With r²SCAN+rVV10, we obtain for BiI2F (space group P-3m1) an average volume per atom of 29.1 Å3/atom. With r²SCAN+DMFT at 600 K with a fixed double counting, we obtain for tetragonal Fe4 Ge7 Hf4 (space group I4/mmm) (double counting: fixed, kelvin: 600) a relative DMFT spectral weight of the magnetic ions at the poorer gap edge (taken as 0 for no gap or a gap set by a wide band) of 0.00 %. With DFT-r2SCAN, we obtain for tetragonal Ba2 Br1 Lu1 O3 (space group P4/nmm) an avg. Bader vol. (Ba) of 24.8 Å^3, an avg. Bader vol. (Lu) of 12.2 Å^3, an avg. Bader vol. (O) of 16.0 Å^3 and an avg. Bader vol. (Br) of 35.4 Å^3. With r²SCAN with spin-orbit coupling, we obtain for CaIn2As2Se2S2 (space group R-3m) a signed inversion gap at the r2SCAN level (positive if normal, negative if inverted) of -0.29 eV. With DFT-r2SCAN, we obtain for orthorhombic Ca6 Cu1 In5 (space group Cmmm) a reflectance at 450 nm of 55 %, a reflectance at 550 nm of 57 %, a reflectance at 633 nm of 60 % and a reflectance at 650 nm of 61 %. With r²SCAN+rVV10, we obtain for rhombohedral As2 Hg1 K4 (space group R-3m) a number of 3p electrons per potassium atom in filled states of 6.0, a VBM-referenced center of mass of the occupied K 3p partial DOS of -14.48 eV, a number of 5d electrons per mercury atom in filled states of 9.9, a VBM-referenced center of mass of the occupied Hg 5d partial DOS of -7.04 eV, a number of 4s electrons per arsenic atom in filled states of 1.8 and a VBM-referenced center of mass of the occupied As 4s partial DOS of -9.36 eV. Calculations on Sc (space group P63/mmc) with DFT-r2SCAN yield an unscreened free-electron (Drude) plasma energy of 2.70 eV, an unscreened plasma energy (minimum over polarisation directions) of 2.05 eV, a ħω of the lowest plasmon of 7.47 eV, a plasmonic FOM (−Re ε/Im ε) at 633 nm of 0.15, a solar absorptivity of the opaque material of 45 % and a T_vis of a 10 nm film of 32 %. With HSE06 + SOC, we obtain for positive charge carriers (holes) in monoclinic Ag1 Sc1 Sr1 Te3 (space group P2_1/m) a max. power factor/τ (Seebeck magnitude ≥ 100 μV/K, T = 300 K) of 3.2 ×10¹⁰ W/(m K² s) and a max. power factor/τ (Seebeck magnitude ≥ 100 μV/K, T = 600 K) of 12 ×10¹⁰ W/(m K² s). Calculations on monoclinic Hf3 O1 Zr1 (space group C2/c) with DFT-r2SCAN yield a calculated Eg of 0.00 eV. With r²SCAN + SOC, we obtain for sulvanite-type Cu3TaSe4 (space group P-43m) a thermoelectric power of the undoped crystal at 900 K of 128 uV/K. With r²SCAN+rVV10, we obtain for HgGe2Br4 (space group Cm) a number of 5d electrons per mercury atom in filled states of 9.9, a VBM-referenced center of mass of the occupied Hg 5d partial DOS of -5.96 eV, a number of 4s electrons per germanium atom in filled states of 1.9, a VBM-referenced center of mass of the occupied Ge 4s partial DOS of -6.88 eV, a number of 4p electrons per germanium atom in filled states of 1.9 and a number of 4p electrons per bromine atom in filled states of 5.3. Calculations on the (001) surface of Sr2CaMoO6 (space group P21/c) (ending in 2 O over CaMo, from the bulk band edges) with DFT-HSE06 yield a surface ionization potential (IP) of 6.77 eV. With MACE-MPA-0 (machine-learned potential), we obtain for tetragonal Al1 Cd4 Zn2 (space group I4/mmm) (remark: doubtful: it relaxed to a cell whose proportions differ from the given one's by over 8%) a Voigt–Reuss–Hill shear modulus of 5.49 GPa, a Hill-averaged Young's modulus of 15.79 GPa, an elastic modulus C11 of 49.73 GPa, an elastic modulus C12 of 44.53 GPa, an elastic modulus C13 of 39.29 GPa and an elastic modulus C33 of 43.03 GPa. With DFT-PBEsol, we obtain for CrFeCo4Al2 (space group R-3m) a formation enthalpy of -0.29 eV atom⁻¹. With DFT-r2SCAN, we obtain for tetragonal Fe1 Pt6 Zr1 (space group P4/mmm) a modulus of rigidity (G) of 97.3 GPa, a Young's modulus (Y) of 258 GPa, a Poisson ratio of 0.32, a density ρ of 17.7 g/cm³, an incompressibility K of 244 GPa and a universal elastic anisotropy index of 0.43. Calculations on MgP2 (space group Pna21) with DFT-r2SCAN yield a maximum squared thickness-shear coupling factor of 0.7 %, a maximum effective transverse piezoelectric stress constant of a clamped thin film of 0.11 C m⁻² and a highest figure of merit for piezoelectric energy harvesting of 0.16 GPa. With DFT-PBEsol, we obtain for rhombohedral Na2 O6 Te1 Ti1 (space group R3) a softest optical mode frequency at q = 0 (negative if unstable) of 156.0 cm⁻¹. With r²SCAN+rVV10, we obtain for Nb3WSe8 (space group Cm) a principal EFG component Vzz at the W site of -17.7 ×10²¹ V/m² and a W quadrupolar asymmetry parameter ηQ of 0.31. Calculations on triclinic Cu5 O10 P2 (space group P-1) with DFT-HSE06 yield a calculated Eg of 3.40 eV. With DFT-r2SCAN, we obtain for trigonal Ag1 O6 V1 W1 (space group P-31c) a principal EFG component Vzz at the W site of 2.70 ×10²¹ V/m², a W quadrupolar asymmetry parameter ηQ of 0.00, a principal EFG component Vzz at the O site of 2.66 ×10²¹ V/m², an O quadrupolar asymmetry parameter ηQ of 0.60, an absolute value of the nuclear quadrupole coupling constant of oxygen of 1.65 MHz and a highest nuclear quadrupole resonance frequency of oxygen of 0.465 MHz. With DFT-r2SCAN, we obtain for horváthite-(Y) (NaY(CO3)F2) a formation enthalpy of -2.95 eV atom⁻¹. With r²SCAN+SOC, we obtain for monoclinic H2 K2 S1 (space group C2/c) an electron effective mass m* of 0.76 m_e. Calculations on Sc23TcSe24S24 (space group P1) with DFT-HSE06 yield a calculated Eg of 1.68 eV. With DFT-r2SCAN, we obtain for tetragonal Cu1 Mg1 O2 (space group I4_1/amd) a mass-specific isochoric heat capacity at 298 K of 0.655 J g⁻¹ K⁻¹.